First-principles data

L10 PtZn(1 0 1), terminated by PtZn over PtZn by DFT-r2SCAN → directionally averaged tensile surface stress 3.2 N/m
Pt4B3 [C2/c], (110) surface, ending in B over Pt and PtB by DFT-r2SCAN → directionally averaged tensile surface stress 2.3 N/m